r²SCAN predicts that Ge$_4$P$_4$Ru (space group P1) has a unit cell volume of 163.3 Å³, a number of formula units Z of 1 and a volume per atom of 18.15 Å³.

r2SCAN+rVV10 predicts that GaGeKS$_4$ (space group P2$_1$) has a unit cell volume (Z = 4) of 722.7 Å³.

BLYP+D3(BJ) predicts that Cs$_2$H$_5$N (space group Cm) (remark: doubtful: it relaxed to a cell whose proportions differ from the given one's by over 8%) has a unit cell volume of 313.2 Å³ and a number of formula units Z of 2.

EAM (force field) predicts that L12 AgPt3 (space group Pm-3m) has a unit cell volume of 60.25 Å³, a number of atoms in the cell of 4 and a volume per atom of 15.06 Å³.

r²SCAN predicts that DyHg$_2$Pm (space group Fm$\bar{3}$m) has a unit cell volume (16 atoms) of 419.2 Å³.

HSE predicts that Cu$_4$IrTi (space group F$\bar{4}$3m) has a unit cell volume of 302.5 Å³ and a number of formula units Z of 4.

DFT-LDA predicts that Ag$_2$CuIn (space group P4/mmm) has a unit cell volume (4 atoms) of 63.25 Å³ and a volume per atom of 15.81 Å³.

rev-vdW-DF2 predicts that Zr (space group Fm-3m) has a unit cell volume (4 atoms) of 91.57 Å³.

r2SCAN+rVV10 predicts that La4SiAs2S (space group P2/m) has a unit cell volume (Z = 1) of 229.3 Å³.

MACE-MPA-0 (machine-learned potential) predicts that BFeY (space group P4/nmm) has a unit cell volume of 96.93 Å³ and a number of formula units Z of 2.

r²SCAN predicts that Al$_2$Pt$_2$SiZn (space group P$\bar{4}$m2) has a unit cell volume of 100.1 Å³ and a number of atoms in the cell of 6.

MACE-MPA-0+D3(BJ) (machine-learned potential) gives ILiO$_2$ (space group Cmcm) a unit cell volume of 263.9 Å³ and a number of formula units Z of 4.

r²SCAN predicts that dhcp gold has a unit cell volume (4 atoms) of 70.22 Å³.

DFT-LDA gives 1T-titanium ditelluride (space group P$\bar{3}$m1) a unit cell volume (Z = 1) of 76.18 Å³ and a volume per atom of 25.39 Å³.

r²SCAN predicts that CGe$_2$Sc$_3$Y (space group P4/mmm) has a unit cell volume (Z = 2) of 278.6 Å³ and a volume per atom of 19.90 Å³.

r²SCAN predicts that CsBiInCl6 (space group F-43m) has a unit cell volume (Z = 4) of 1251 Å³.

PET-OMAD-S (machine-learned potential) predicts that CN$_3$Nb$_2$V$_2$ (space group Cm) has a unit cell volume of 155.5 Å³ and a number of atoms in the cell of 16.

GGA-PBEsol predicts that CsK$_2$ (space group Fd$\bar{3}$m) has a unit cell volume of 2018 Å³ and a number of formula units Z of 8.

r2SCAN+rVV10 predicts that BrGdMn (space group P$\bar{3}$m1) has a unit cell volume of 154.2 Å³ and a number of formula units Z of 2.

optB88-vdW predicts that GeSb$_4$Se$_4$SnTe$_4$ (space group Cm) has a unit cell volume of 869.9 Å³ and a number of formula units Z of 2.

MACE-MPA-0 (machine-learned potential) predicts that Sr2NbPbO6 (space group P4/mmm) has a unit cell volume (10 atoms) of 153.9 Å³ and a volume per atom of 15.39 Å³.

GGA-PBEsol gives Mg$_2$S$_5$TeZn$_4$ (space group P3) a unit cell volume of 259.3 Å³ and a number of atoms in the cell of 12.

GGA-PBEsol gives SrSn5 (space group Immm) a unit cell volume of 338.8 Å³ and a number of formula units Z of 2.

DFT-LDA predicts that HfN$_2$W (space group P$\bar{6}$m2) has a unit cell volume of 42.27 Å³ and a number of atoms in the cell of 4.